Calculated properties

Ra2MnBr6 (P21/c) / r2SCAN+U+rVV10 / average spin moment ms per Mn site including the moments it induces 5 μB
kaliochalcite (KCu2H3S2O10) / r2SCAN+U / average spin moment ms per Cu site including the moments it induces 1 μB
CoNi2Al3 (P4/mmm) / r2SCAN / average spin moment ms per Co site including the moments it induces 0.91 μB
EuClF (P4/nmm) / r2SCAN+U / average spin moment ms per Eu site including the moments it induces 6.99 μB
SrMnInCl5 (C2/c) / r2SCAN+U+rVV10 / average spin moment ms per Mn site including the moments it induces 5 μB
MoMn3N (Pm-3m) / r2SCAN / average spin moment ms per Mn site including the moments it induces 2.37 μB
Ti3Mn2Ga3 (P-62m) / r2SCAN / average spin moment ms per Mn site including the moments it induces 1.79 μB
NiInTeO6 (P42nm) / r2SCAN+U / average spin moment ms per Ni site including the moments it induces 1 μB
CuHPO3·2H2O (P21/c) / r2SCAN+rVV10 / average spin moment ms per Cu site including the moments it induces 1 μB
Sr2Mn(OH)6 (P21/c) / r2SCAN+U / average spin moment ms per Mn site including the moments it induces 5 μB
Sr2InRuO6 (P21/c) / r2SCAN / average spin moment ms per Ru site including the moments it induces 3 μB
MnGa2I2Cl6 (C2/m) / r2SCAN+U+rVV10 / average spin moment ms per Mn site including the moments it induces 5 μB
CaCuIrO5 (P-1) / r2SCAN / average spin moment ms per Cu site including the moments it induces 0.79 μB
KCuMoCl6 (C2/c) / r2SCAN+U+rVV10 / average spin moment ms per Cu site including the moments it induces 1 μB / average spin moment ms per Mo site including the moments it induces 3 μB
SrCoGe2O6 (C2/c) / r2SCAN+U / average spin moment ms per Co site including the moments it induces 3 μB
CuV2Te2O10 (P-1) / r2SCAN+U / average spin moment ms per Cu site including the moments it induces 1 μB
FeWN2 (P63/mmc) / r2SCAN / average spin moment ms per Fe site including the moments it induces 3.87 μB
FeF3 (iron trifluoride) (P6/mmm) / r2SCAN+U / average spin moment ms per Fe site including the moments it induces 5 μB
rambergite (manganese(II) sulfide) / r2SCAN / average spin moment ms per Mn site including the moments it induces 4.78 μB
TiCrGaC (P-6m2) / r2SCAN / average spin moment ms per Cr site including the moments it induces 1.72 μB
KTlFe2Cl8 (C2/m) / r2SCAN+U+rVV10 / average spin moment ms per Fe site including the moments it induces 5 μB
HfCrCo (Imma) / r2SCAN (remark: With all its spins parallel, the crystal lies 117 meV per spin above this order in r2SCAN, which is far less than in the model. So its spins don't follow the model, and none of these values can be relied on) / average spin moment ms per Cr site including the moments it induces 2.61 μB
CaEuTi2N4 (Pmm2) / r2SCAN+U / average spin moment ms per Eu site including the moments it induces 6.99 μB
Nb2CoPt (P4/mmm) / r2SCAN / average spin moment ms per Co site including the moments it induces 0.96 μB